First-principles data

rutile HfO2 (space group P4_2/mnm) was studied in GGA-PBE, where its conventional cell volume equals 76.57 Å³ and its number of formula units Z equals 2.
Within rev-vdW-DF2, Bi2As2Se3Te3 (space group R3m) is found to have a cell volume V (hexagonal axes) of 853.5 Å³ and a number of formula units Z of 3.
TiNBr (space group Pmmn) was studied in GGA-PBE, where its unit cell volume (6 atoms) equals 126.7 Å³.
Within r²SCAN, Mg2Ca2Si3Ge3 (space group Pm) is found to have a unit-cell volume of 230.9 Å³ and a number of atoms in the cell of 10.
Within r²SCAN, AlAuAg4 (space group Cmmm) is found to have a unit-cell volume of 202.4 Å³ and a number of formula units Z of 2.
Within GGA-PBEsol, Ta2AlLaO8 (space group P2) is found to have a volume of the unit cell (Z = 1) of 144.4 Å³.
Within PET-OMat-S (machine-learned potential), NiCu3PdSc (space group R3m) is found to have a cell volume V (hexagonal axes, 18 atoms) of 243.4 Å³.
Within HSE, TiNb2Ru5Al2 (space group P4/mmm) is found to have a cell volume V (Z = 1) of 144.2 Å³ and a volume per atom of 14.42 Å³.
Bi2CdCaK2 (space group P-4m2) was studied in HSE, where its unit-cell volume equals 221.0 Å³ and its number of atoms in the cell equals 6.
NbMg3ON3 (space group Cm) was studied in r²SCAN+rVV10, where its cell volume equals 162.6 Å³ and its number of atoms in the cell equals 16.
Within GGA-PBEsol, Sr2MnO4 (space group I4/mmm) is found to have a unit cell volume of 175.6 Å³ and a number of formula units Z of 2.
Within r²SCAN+rVV10, CsSeCN (space group P4/nmm) is found to have a unit cell volume of 231.3 Å³ and a number of atoms in the cell of 8.
Within PET-MAD-S 1.6 (machine-learned potential), Pt (space group Fm-3m) is found to have a cell volume (4 atoms) of 61.67 Å³.
HfZrSiO6 (space group P2) was studied in MACE-MPA-0 (machine-learned potential), where its cell volume equals 190.7 Å³, its number of formula units Z equals 1 and its volume per atom equals 21.19 Å³.
Within r²SCAN+U, MnV2O4 (space group P21/c) is found to have a cell volume V (28 atoms) of 282.0 Å³.
Within PET-MAD-S 1.6 (machine-learned potential), Mg4Ag2Au4InHg (space group P2/m) is found to have a cell volume V of 220.6 Å³ and a number of atoms in the cell of 12.